formula & theory & remark & lattice vibrational entropy at 300 K [k_B per atom] & ZPE [meV/atom] \\
\hline
amorphous In40Zn37Zr23 oxide & r²SCAN+rVV10 & a learned potential made the glass & 2.68 & 60.5 \\
amorphous Si₅₁C₂₈N₁₅H₆ (2.191 g/cm3) & r²SCAN+rVV10 & a learned potential made the glass & 1.44 & 101 \\
amorphous Si₁₇C₇₇N₆ (2.705 g/cm3) & r²SCAN+rVV10 & a learned potential made the glass; the alloy has partly unmixed & 0.872 & 142 \\
amorphous 80Ta₂O₅-20Bi₂O₃ (mol%) & r²SCAN+rVV10 & a learned potential made the glass & 2.63 & 68.1 \\
amorphous Ta77La23 oxide & r²SCAN+rVV10 & a learned potential made the glass & 2.60 & 68.1 \\
amorphous 36.8La₂O₃-27.9PbO-25HfO₂-10.3Bi₂O₃ (mol%) & r²SCAN+rVV10 & a learned potential made the glass & 3.31 & 49.6 \\
amorphous Si₅₂H₄₈ (2.115 g/cm3) & r²SCAN+rVV10 & a learned potential made the glass & 1.61 & 136 \\
amorphous Al₀.₅₆Si₀.₄₄O₀.₇₉N₀.₆₂ & r²SCAN+rVV10 & a learned potential made the glass & 1.43 & 100 \\
amorphous Hf61La31Zr8 oxide & r²SCAN+rVV10 & a learned potential made the glass & 2.67 & 62.0 \\
amorphous Ge₃₂As₂₉Se₃₉ & r²SCAN+rVV10 & a learned potential made the glass & 4.63 & 28.4 \\
amorphous Co₈₀B₁₃Hf₇ & r²SCAN & a learned potential made the glass & 3.37 & 43.1 \\
amorphous Sb₂₆Ge₈S₆₆ & r²SCAN+rVV10 & a learned potential made the glass & 4.19 & 36.1 \\
amorphous 60HfO₂-25Al₂O₃-15ZrO₂ (mol%) & r²SCAN+rVV10 & a learned potential made the glass & 2.09 & 76.0 \\
amorphous C₈₃H₁₇ (1.867 g/cm3) & r²SCAN+rVV10 & a learned potential made the glass & 0.696 & 187 \\
amorphous 71.7ZrO₂-19.6SrO-8.7Al₂O₃ (mol%) & r²SCAN+rVV10 & a learned potential made the glass & 2.32 & 68.3 \\
amorphous 40SiO₂-28GeO₂-24WO₃-8TiO₂ (mol%) & r²SCAN+rVV10 & a learned potential made the glass & 2.18 & 87.5 \\
amorphous Sn66Zn34 oxide & r²SCAN+rVV10 & a learned potential made the glass & 2.48 & 65.8 \\
amorphous Ti₅₀Cu₅₀ & r²SCAN & a learned potential made the glass & 3.91 & 32.9 \\
amorphous 29.9Ta₂O₅-49.4TiO₂-20.8GeO₂ (mol%) & r²SCAN+rVV10 & a learned potential made the glass & 2.26 & 74.5 \\
amorphous Ti44Hf32Y24 oxide & r²SCAN+rVV10 & a learned potential made the glass & 2.29 & 69.7 \\
amorphous Si₂₆Ge₅Se₅₆S₁₃ & r²SCAN+rVV10 & a learned potential made the glass & 4.11 & 40.2 \\
amorphous Sb26Ge20Se54 & r²SCAN+rVV10 & a learned potential made the glass & 5.15 & 24.1 \\
amorphous Ge₁₃S₅₀Te₃₇ & r²SCAN+rVV10 & a learned potential made the glass & 4.70 & 32.4 \\
amorphous Si₉₀H₁₀ (2.313 g/cm3) & r²SCAN+rVV10 & a learned potential made the glass & 2.32 & 73.4 \\